Formula  Symmetry  Functional  Result
Zr<sub>2</sub>ON<sub>2</sub>  P1, No. 1  r²SCAN  shortest Zr–N bond length 2.09 Å; shortest Zr–O bond length 2.12 Å
Sn<sub>3</sub>Se<sub>3</sub>S  Cmcm, No. 63  r2SCAN+rVV10  shortest Sn–S bond length 2.57 Å; shortest Sn–Se bond length 2.85 Å
La<sub>2</sub>Rh<sub>3</sub>  Fdd2, No. 43  r²SCAN  d<sub>NN</sub>(Rh–Rh) 2.60 Å; shortest La–Rh bond length 2.90 Å
C<sub>13</sub>H<sub>14</sub>ClN<sub>3</sub>O<sub>3</sub>Pt  P-1, No. 2  r2SCAN+rVV10  shortest N–Pt bond length 1.94 Å; shortest H–Cl bond length 2.29 Å
NaPaI<sub>4</sub>  C2/m, No. 12  r2SCAN+rVV10  shortest Pa–I bond length 3.08 Å; shortest Na–I bond length 3.13 Å
LaAgAuSn  F-43m, No. 216  r²SCAN  shortest Ag–Sn bond length 3.12 Å; shortest La–Ag bond length 3.12 Å; shortest La–Au bond length 3.12 Å
Ta<sub>3</sub>Se<sub>8</sub>Br<sub>6</sub>  P-1, No. 2  r2SCAN+rVV10  d<sub>NN</sub>(Se–Se) 2.35 Å; shortest Ta–Br bond length 2.49 Å; shortest Ta–Se bond length 2.59 Å
Pd<sub>8</sub>AuSi<sub>2</sub>  P1, No. 1  r²SCAN  shortest Pd–Si bond length 2.32 Å; shortest Pd–Au bond length 2.64 Å
Ba<sub>2</sub>LaTi<sub>2</sub>O<sub>7</sub>  I4/mmm, No. 139  r2SCAN+U  shortest Ti–O bond length 1.96 Å; shortest La–O bond length 2.71 Å; shortest Ba–O bond length 2.75 Å
Hf<sub>2</sub>MnFe<sub>5</sub>B<sub>2</sub>  P4/mbm, No. 127  r²SCAN  shortest Fe–B bond length 2.14 Å; shortest Hf–B bond length 2.46 Å; shortest Mn–Fe bond length 2.53 Å
Hf2Co  C2/m  r²SCAN  shortest Hf–Co bond length 2.51 Å
NaEuPd<sub>2</sub>Sn<sub>4</sub>  Amm2, No. 38  r²SCAN  shortest Pd–Sn bond length 2.76 Å; shortest Na–Pd bond length 3.04 Å; shortest Eu–Pd bond length 3.08 Å
Y₂NiIrAl₄  Amm2, orthorhombic  r²SCAN  shortest Ni–Al bond length 2.45 Å; shortest Ir–Al bond length 2.54 Å; shortest Y–Ni bond length 2.84 Å; shortest Y–Ir bond length 2.87 Å
Li<sub>2</sub>Cu<sub>3</sub>(SeO<sub>3</sub>)<sub>2</sub>(SeO<sub>4</sub>)<sub>2</sub>  C2/c, No. 15  r2SCAN+U  shortest Se–O bond length 1.64 Å; shortest Cu–O bond length 1.90 Å; shortest Li–O bond length 1.98 Å
TiCu<sub>6</sub>Zn<sub>6</sub>  Immm, No. 71  r²SCAN  d<sub>NN</sub>(Cu–Cu) 2.42 Å; shortest Cu–Zn bond length 2.47 Å; shortest Ti–Zn bond length 2.84 Å
K4Br3Cl  Cmmm  r2SCAN+rVV10  shortest K–Cl bond length 3.18 Å; shortest K–Br bond length 3.23 Å